orthorhombic ordered Zn<sub>0.25</sub>Hg<sub>0.75</sub>Se [Amm2] was studied in Stillinger-Weber (force field), where its volume of the conventional unit cell equals 427.4 Å³, its number of atoms in the cell equals 16 and its volume per atom equals 26.71 Å³.
Within DFT-r2SCAN, monoclinic Ca<sub>2</sub>LaYIn<sub>4</sub>Si<sub>4</sub> [C2/m] is found to have a unit cell volume of 600.2 Å³ and a number of formula units Z of 2.
YAsS [Pnma] was studied in DFT-r2SCAN, where its volume of the conventional unit cell equals 249.7 Å³ and its number of atoms in the cell equals 12.
orthorhombic ZrOs<sub>2</sub>Si<sub>2</sub> (zirconium osmium silicide) [Pbcm] was studied in DFT-r2SCAN, where its cell volume V equals 298.8 Å³ and its number of formula units Z equals 4.
orthorhombic Ti<sub>2</sub>WVO<sub>8</sub> (titanium tungsten vanadium oxide) [Cmmm] was studied in DFT-r2SCAN (remark: not the ground state), where its unit cell volume (24 atoms) equals 255.8 Å³.
Within r²SCAN+rVV10, Mg3AsP [P3m1] is found to have a volume of the conventional unit cell (5 atoms) of 100.8 Å³ and a volume per atom of 20.15 Å³.
Within DFT-r2SCAN, FePd4PtP [P4/mmm] is found to have a unit cell volume of 103.0 Å³ and a number of atoms in the cell of 7.
orthorhombic ordered Ba<sub>0.75</sub>Sr<sub>0.25</sub>O [Cmmm] was studied in DFT (LDA), where its cell volume V equals 305.6 Å³ and its number of atoms in the cell equals 16.
Within DFT-r2SCAN, monoclinic AgCrGeS<sub>4</sub> [Pm] is found to have a unit cell volume (Z = 1) of 142.6 Å³.
Within DFT-r2SCAN, trigonal Al<sub>3</sub>NP<sub>2</sub> [P3m1] is found to have a volume of the unit cell of 101.1 Å³ and a number of atoms in the cell of 6.
Within DFT-r2SCAN, tetragonal intermetallic MnGaAl [I4mm] is found to have a unit cell volume of 87.24 Å³ and a number of formula units Z of 2.
cubic intermetallic Li<sub>3</sub>Au [Fm-3m] was studied in revTPSS, where its volume of the unit cell (16 atoms) equals 244.6 Å³.
Within DFT-HSE06, tetragonal Mg<sub>2</sub>AuInS<sub>4</sub> (magnesium gold indium sulfide) [I-42m] is found to have a cell volume V (Z = 2) of 373.4 Å³.
rhombohedral barium hafnium sulfide (BaHfS<sub>3</sub>) [R-3c] was studied in MS1, where its unit-cell volume (hexagonal axes, Z = 6) equals 742.3 Å³ and its volume per atom equals 24.74 Å³.
Within DFT-PBE, hexagonal Zr<sub>2</sub>GaN (zirconium gallium nitride) [P6<sub>3</sub>/mmc] is found to have a volume of the unit cell of 130.2 Å³ and a number of atoms in the cell of 8.
monoclinic Sc<sub>2</sub>Cu<sub>2</sub>S<sub>2</sub>TeSe [Cm] was studied in HISS, where its cell volume (16 atoms) equals 338.8 Å³.